Computed values

r2SCAN meta-GGA predicts that BeMoO4 (beryllium molybdate) (C2221) has a density of 2.42 g/cm^3, a signed distance to the hull of all other phases (positive above) of 13 meV atom⁻¹ and a cohesive energy of 5.82 eV/atom. r2SCAN meta-GGA gives Na3La3SnGe2 (Pmc21) a density of 4.93 g/cm^3, a cohesive energy of 3.48 eV/atom and a total density of states (TDOS) at EF of 0.03 per eV per atom. GGA-PBE gives CoAlF6 (Fm-3m) (spin polarisation off) a density of 3.35 g/cm^3 and a cohesive energy of 4.47 eV/atom. vdW-DF3-opt2 gives ilmenite-type zinc metatitanate (R-3) a density of 5.16 g/cm^3 and a signed distance to the hull of all other phases (positive above) of 10 meV atom⁻¹. Experimentally, it has a density of 5.16 g/cm³. r2SCAN meta-GGA predicts that K3InSbAs (Pmc21) has a density of 3.66 g/cm^3, a signed distance to the hull of all other phases (positive above) of 32 meV atom⁻¹ and a cohesive energy of 2.30 eV/atom. r2SCAN meta-GGA predicts that AlF2 (aluminum difluoride) (Amm2) (spin polarisation off) has a density of 2.55 g/cm^3 and a cohesive energy of 4.86 eV/atom. r2SCAN meta-GGA gives SbAsO4 (P21/m) a density of 4.72 g/cm^3, a signed distance to the hull of all other phases (positive above) of 22 meV atom⁻¹ and a cohesive energy of 4.13 eV/atom. r2SCAN meta-GGA gives FeAlO(PO4) (C2/m) a density of 3.47 g/cm^3, a signed distance to the hull of all other phases (positive above) of 56 meV atom⁻¹ and a cohesive energy of 5.68 eV/atom. As measured, FeAlO(PO4) (monoclinic) has a density of 3.14 g/cm³ (calculated from X-ray cell).